Formula & Space group & Functional & Remark & Result \\
\hline
Nb5Mn4Pd & C2/m & PBEsol & - & net magnetic moment 0.00 μB per formula unit \\
BaGdO & P2$_{1}$/c, monoclinic & r2SCAN & - & total magnetic moment 0.00 μB per formula unit \\
Mg5Cd2In5 & C2/m & r2SCAN & - & net magnetic moment 0.00 μB per formula unit \\
Sm$_{2}$WSiO$_{8}$ & I$\bar{4}$, tetragonal & r2SCAN & 4f moments left out & total magnetic moment per formula unit 0.00 μB \\
Ni$_{3}$PdCd$_{2}$Ga$_{2}$ & P4/mmm, tetragonal & PBEsol & - & net moment 0.00 μB/formula unit \\
TbFCl$_{2}$ & C2/c, monoclinic & PBEsol & other calculations of this phase find no net moment & net magnetisation per formula unit 6.0 Bohr magnetons \\
Ga$_{3}$IO$_{8}$ & P2, monoclinic & optB86b-vdW & - & total magnetic moment 0.00 μB/formula unit \\
WP$_{2}$ & C2/m, monoclinic & r2SCANh & - & total spin moment per formula unit 0.00 μB \\
ScHfON & P4/mmm, tetragonal & r2SCAN & - & magnetic moment per formula unit 0.00 μB \\
rock salt PbTe & - & HSEsol & - & magnetic moment 0.00 μB per formula unit \\
NiAg$_{2}$In$_{6}$ & P$\bar{3}$m1, trigonal & r2SCAN & - & total spin moment 0.00 μB/formula unit \\
CaHf3N5 & Cmcm & r2SCAN & the magnetic order is undecided & magnetic moment per formula unit 0.85 μB \\
BaEu$_{2}$ZnO$_{5}$ & Pnma, orthorhombic & r2SCAN+rVV10 & - & total spin moment per formula unit 12.00 μB \\
Ni3Bi & P63/mmc & r2SCAN & - & total magnetic moment per formula unit 1.31 μB \\
MgInBr$_{3}$ & P6$_{3}$/mmc, hexagonal & r2SCAN+rVV10 & - & total magnetic moment 0.00 μB per formula unit \\
VSe$_{2}$ & P6$_{3}$/mmc, hexagonal & rev-vdW-DF2 & the magnetic order is undecided & magnetic moment 0.00 μB/formula unit \\
NaLi2As & P63/mmc & PBE & - & net magnetic moment 0.00 μB per formula unit \\
MgZr2N3 & P-3m1 & r2SCAN+rVV10 & - & net moment per formula unit 0.00 μB \\
CaAs2O6 & P-31m & r2SCAN+rVV10 & - & total spin moment per formula unit 0.00 μB \\
RbCrS$_{2}$ & R$\bar{3}$m, rhombohedral & r2SCAN+rVV10 & the magnetic order is undecided & total magnetic moment 3.0 μB per formula unit \\
AlMoO$_{3}$ & P2$_{1}$/m, monoclinic & r2SCAN+U & - & magnetic moment per formula unit 0.00 μB \\
MgMnTe$_{2}$ & P3m1, trigonal & PBE & not the ground state & magnetic moment 5.0 μB/formula unit \\
InTiSe$_{2}$ & P$\bar{6}$m2, hexagonal & r2SCAN & - & net magnetisation per formula unit 0.55 Bohr magnetons \\
TiRh$_{3}$Ir$_{8}$ & P$\bar{3}$m1, trigonal & r2SCAN & - & total spin moment 0.00 μB/formula unit \\
La$_{2}$SbI$_{2}$ & P$\bar{3}$m1, trigonal & r2SCAN & - & magnetic moment 0.00 μB per formula unit \\
RbCrCl$_{4}$ & P4/mmm, tetragonal & r2SCAN+U & - & total magnetic moment 0.00 μB/formula unit \\
NaFe$_{2}$IO$_{6}$ & R3, rhombohedral & PBEsol & - & total magnetic moment per formula unit 0.00 μB \\
Pd$_{2}$OF$_{3}$ & Pm, monoclinic & r2SCAN & - & net magnetic moment 0.00 μB/formula unit \\
Na$_{2}$SbAsSe$_{4}$ & P1, triclinic & r2SCAN+rVV10 & - & magnetic moment 0.00 μB/formula unit \\
tetragonal NbO(PO$_{4}$) & - & r2SCAN & - & net moment 0.00 μB/formula unit \\
BiMnTe$_{3}$ & C2/m, monoclinic & HSE06 & - & magnetic moment 0.00 μB per formula unit \\
CaCd2Br6 & P-31m & r2SCAN & - & net magnetisation per formula unit 0.00 Bohr magnetons \\